We ran DFT-r2SCAN on hexagonal ScZnAl (No. 194) and found that its magnetization is 0.045 T and its Fermi-level spin polarization is -12 %.
When a (001)-oriented surface of tetragonal Mg4Rh3Cu (No. 139) (outermost layer RhCu, subsurface 2 Mg) is calculated with DFT-r2SCAN, the E_vac − E_F is 4.1 eV.
When n-type conduction in orthorhombic Ca4Bi6O13 (No. 38) is calculated with r²SCAN with spin–orbit coupling, the Seebeck coefficient at 300 K and a carrier concentration of 1e+18 cm⁻³ is -542 uV/K, the Seebeck coefficient at 300 K and a carrier concentration of 1e+19 cm⁻³ is -343 uV/K, the Seebeck coefficient at 300 K and a carrier concentration of 1e+20 cm⁻³ is -145 uV/K and the Seebeck coefficient at 300 K and a carrier concentration of 1e+21 cm⁻³ is -23 uV/K.
We ran DD-r²SCANH with spin-orbit coupling on orthorhombic ZrNF (No. 59) and found that its DD-r²SCANH E_g(min. direct) − E_g(fundamental) is 0.04 eV.
We ran r²SCAN+rVV10 on a film of Cu3TaS4(110) (P-43m) on Ge(110) (Fd-3m) and found that its shortest interatomic distance across the interface is 2.35 Å.
When HgCdTe2(100) (P-4m2) [zincblende (110)] on Sr2Si(100) (Pnma) is calculated with r²SCAN+rVV10 with HSE06 band edges, the valence band offset E_v(HgCdTe2) − E_v(Sr2Si) is -0.585 eV and the conduction band offset E_c(HgCdTe2) − E_c(Sr2Si) is -0.944 eV.
When monoclinic MnNpBr5 (No. 15) is calculated with r²SCAN+U, the enthalpy of formation is -1.6 eV/atom.
When a (10-10)-oriented surface of trigonal Ta6CN2 (No. 162) (outermost layer Ta2N, subsurface Ta2C) is calculated with DFT-r2SCAN, the surface energy σ is 3.0 J m⁻².
We ran DFT-PBEsol on a (10-10)-oriented surface of hexagonal Ti4AlC3 (No. 194) and found that its E_vac − E_F is 4.0 eV.
We ran DFT-PBEsol on YAl2 (Fd-3m) and found that its near-Fermi-level density of states (DOS, window half-width ≈ 0.4 eV) is 0.540 states/eV per atom.
When MnICl3 (P21/c) is calculated with r²SCAN+U+rVV10, the number of electrons in occupied 3d states per Mn atom is 5.1, the barycentre of the filled part of the Mn 3d band referenced to the Fermi energy is -4.13 eV, the number of electrons in occupied 5p states per I atom is 4.8, the barycentre of the filled part of the I 5p band referenced to the Fermi energy is -1.78 eV, the number of electrons in occupied 3p states per Cl atom is 5.5 and the barycentre of the filled part of the Cl 3p band referenced to the Fermi energy is -2.87 eV.
When CsGeI3 (R3m) is calculated with r²SCAN and r²SCAN+rVV10, the optical dielectric constant is 6.81, the ionic dielectric constant ε_ion is 10.2, the real part of the refractive index is 2.61, the Δn is 0.021, the normal-incidence reflectance below the band gap is 0.199 and the electronic polarisability is 33.1 Å³ per formula unit.
We ran r²SCAN+rVV10 on a film of SrIn2P2(0001) (P63/mmc) on PbTe(111) (Fm-3m) and found that its work per unit area to separate the interface into two free surfaces is 0.78 J m⁻² and its shortest interatomic distance across the interface is 2.80 Å.
We ran DFT-HSE06 on the O vacancy (V_O) in hexagonal InAlO3 (No. 194) (Wyckoff position 4f (1/3, 2/3, 0.09)) (remark: further charges may be stable) and found that its charge-state transition level (+2/+1) referenced to the VBM is 2.47 eV, its charge-state transition level (+2/+1) under the CBM is 1.58 eV, its charge-state transition level (+1/0) referenced to the VBM is 2.72 eV and its charge-state transition level (+1/0) under the CBM is 1.34 eV.
When beta-NaGaO2 is calculated with DFT-r2SCAN, the vibrational Helmholtz free energy at 50 K is 63 meV/atom, the vibrational Helmholtz free energy at 100 K is 61 meV/atom, the vibrational Helmholtz free energy at 200 K is 51 meV/atom, the vibrational Helmholtz free energy at 298 K is 34 meV/atom, the vibrational Helmholtz free energy at 600 K is -57 meV/atom and the vibrational Helmholtz free energy at 1000 K is -233 meV/atom.
When a (010)-oriented surface of monoclinic Sr2ZnPBi (No. 11) (6.7 Å thick) is calculated with HISS+SOC, the calculated direct band gap is 1.167 eV.